DFT results

Crystal; Space group; Theory; Result
C15 Laves phase GdRu2; Fd-3m; r2SCAN; "cell volume V 435.8 Å³; number of atoms in the cell 24"
ScI3Cl2; C2/c; r²SCAN+rVV10; "cell volume V 910.6 Å³; number of atoms in the cell 24; volume per atom 37.94 Å³"
Pd2AuIn; Fm-3m; LDA; "cell volume V 255.0 Å³; number of formula units Z 4; volume per atom 15.94 Å³"
Hf2Ti3N5; C2/m; PBEsol; "cell volume V 204.0 Å³; number of formula units Z 2; volume per atom 10.20 Å³"
ScZn2Al3; P6/mmm; r²SCAN-L; "cell volume V 102.0 Å³; number of atoms in the cell 6"
wurtzite-stannite Cu2CdSiSe4; -; HSE06+D3; cell volume V (Z = 2) 346.9 Å³
BaMgO2; P4/mmm; r²SCAN+D4; "cell volume V (Z = 1) 66.23 Å³; volume per atom 16.56 Å³"
Au5SnSb; P4/mmm; r2SCAN; cell volume V (7 atoms) 144.6 Å³
LaTiBiO6; P312; HSE06; cell volume V (Z = 1) 127.7 Å³
CsInTe2; C2/c; r²SCAN+rVV10; "cell volume V 689.1 Å³; number of formula units Z 4"
In2Sc3GaN6; Pm; HSE06; "cell volume V 137.5 Å³; number of atoms in the cell 12"
ordered Hf0.5Ti1.5CN; I4/mmm; HISS; cell volume V (16 atoms) 163.2 Å³
La2Zn3Ge; Pmm2; LDA; "cell volume V 132.1 Å³; number of formula units Z 1"
hexagonal Ag2O; -; r2SCAN; cell volume V (Z = 1) 42.70 Å³
RaLa2FeS5; I4/mcm; r2SCAN; cell volume V (36 atoms) 884.9 Å³
LiCa2Mg12Ni4AlO20; C2/m; r²SCAN+U+rVV10; cell volume V (Z = 2) 761.6 Å³
Cu2HfP2; P-3m1; WC; "cell volume V 75.15 Å³; number of atoms in the cell 5"
Li2NiCr(PO4)2; P21/m; r²SCAN+U; "cell volume V 286.2 Å³; number of atoms in the cell 28"
Ag2CdSiSTe3; Cm; PET-MAD-S 1.6 (machine-learned potential); "cell volume V 463.3 Å³; number of atoms in the cell 16"
Ca2FeO2F2; I4/mmm; HSE03; cell volume V (Z = 2) 183.3 Å³
AlB2N3; P3m1; rSCAN; "cell volume V 44.12 Å³; number of formula units Z 1"
IrAl2BiO8; Cmmm; SevenNet-l3i5 (machine-learned potential); "cell volume V (24 atoms) 262.3 Å³; volume per atom 10.93 Å³"
MnNiRuSb; F-43m; r2SCAN; "cell volume V 233.4 Å³; number of atoms in the cell 16"
CaPtN; P4_2/mmc; r²SCAN+SOC; cell volume V (Z = 2) 100.6 Å³
MoNi2; P6/mmm; PBEsol; cell volume V (3 atoms) 35.57 Å³
InAl4N5; I-4; r2SCAN; "cell volume V 225.5 Å³; number of atoms in the cell 20"
CdZnSeTe; P3m1; Stillinger-Weber (force field); "cell volume V 112.3 Å³; number of formula units Z 1"
CsLaP4O12; P2_1; PBE+D3; cell volume V (Z = 2) 594.7 Å³
Ba2HgB2O6; R-3m; PBE+D3; "cell volume V (hexagonal axes) 483.7 Å³; number of atoms in the cell 33; volume per atom 14.66 Å³"
B2 ScRu; -; PBEsol; "cell volume V 31.82 Å³; number of atoms in the cell 2"
Ga3AlN4; P-43m; rSCAN; "cell volume V 90.87 Å³; number of formula units Z 1"
ZrNbN2; P-6m2; PBE; "cell volume V (Z = 1) 45.48 Å³; volume per atom 11.37 Å³"